Within HSE06, As1 Ca1 Pd2 Si1 (space group Fmm2) is found to have a unit cell volume (20 atoms) of 358.8 Å³ and a volume per atom of 17.94 Å³.
Within r2SCAN, Au3 Ni1 Sn4 Sr2 (space group P4̄m2) is found to have a unit cell volume (10 atoms) of 241.8 Å³ and a volume per atom of 24.18 Å³.
Within PBEsol, marcasite iron disulphide (space group Pnnm) is found to have a unit cell volume (6 atoms) of 77.88 Å³ and a volume per atom of 12.98 Å³.
Within r²SCAN+rVV10, As1 Bi3 Cr1 (space group P1̄) is found to have a unit cell volume (Z = 16) of 2270 Å³.
Within LDA, Sn2SrCaTi4O12 (space group I4/mmm) is found to have a unit cell volume of 457.4 Å³, a number of atoms in the cell of 40 and a volume per atom of 11.43 Å³.
Ge4 Ni2 V1 Zr1 (space group P4mm) was studied in r2SCAN, where its unit cell volume equals 119.5 Å³, its number of atoms in the cell equals 8 and its volume per atom equals 14.94 Å³.
LiFe2F6 (space group P2) was studied in r²SCAN+U, where its unit cell volume equals 202.1 Å³, its number of formula units Z equals 2 and its volume per atom equals 11.23 Å³.
Within PBEsol, Ag2 Mg1 Sn1 Te4 (space group Ama2) is found to have a unit cell volume (32 atoms) of 1045 Å³ and a volume per atom of 32.66 Å³.
Within r2SCAN, In4 Pd1 Sr1 (space group Cmcm) is found to have a unit cell volume (Z = 4) of 592.3 Å³.
Ba2 Cu1 Si1 (space group R3m) was studied in AM05, where its unit cell volume (hexagonal axes, Z = 3) equals 420.6 Å³.
Within PBEsol, Ge3 Hf1 Se12 Sn2 (space group P1) is found to have a unit cell volume (Z = 1) of 505.3 Å³.
Within r²SCAN+U, Fe1 K2 O3 (space group Cmcm) is found to have a unit cell volume of 366.0 Å³ and a number of formula units Z of 4.
Ag1 In1 Sn2 Te4 (space group P2/m) was studied in PET-OMAD-S (machine-learned potential), where its unit cell volume equals 226.1 Å³ and its number of atoms in the cell equals 8.
Within LDA, Cl6 Cs2 Si1 (space group Fm3̄m) is found to have a unit cell volume (Z = 4) of 947.1 Å³ and a volume per atom of 26.31 Å³.
B2 C2 Y1 (space group P4/mbm) was studied in LDA, where its unit cell volume (10 atoms) equals 96.99 Å³ and its volume per atom equals 9.699 Å³.
Within r2SCAN, Al8 Cu2 W1 (space group C2/m) is found to have a unit cell volume (22 atoms) of 322.6 Å³.
Within PBEsol, Ba3 Co1 O6 (space group C2/m) is found to have a unit cell volume (20 atoms) of 307.1 Å³ and a volume per atom of 15.36 Å³.
Al1 Ga7 N2 P6 (space group R3m) was studied in GFN1-xTB (tight binding), where its unit cell volume (hexagonal axes) equals 965.5 Å³ and its number of formula units Z equals 3.
Within WC, Lu2 O5 Pb2 (space group P4/mmm) is found to have a unit cell volume (Z = 1) of 144.4 Å³.
In2 S5 Se1 Si1 Sr1 (space group P3₁) was studied in HSE06+D3, where its unit cell volume equals 706.8 Å³ and its number of formula units Z equals 3.
B1 Cu2 Ga1 S4 (space group C2) was studied in r2SCAN, where its unit cell volume (Z = 2) equals 260.1 Å³ and its volume per atom equals 16.26 Å³.
Cd3 S2 Se2 Zn1 (space group Pm) was studied in PBEsol, where its unit cell volume equals 198.1 Å³ and its number of formula units Z equals 1.
yttrium(III) oxide (space group R3̄c) was studied in RPBE, where its unit cell volume (hexagonal axes, 30 atoms) equals 451.5 Å³.
Ag1 Mg1 Sr4 (space group P4/mmm) was studied in LDA, where its unit cell volume (Z = 1) equals 210.6 Å³.